Calculated properties

full-Heusler Fe2MnSi
functional: r2SCAN
mean absorption cross section per unit volume of a small sphere in water at wavelengths from 400 to 700 nm: 8.2 μm² per μm³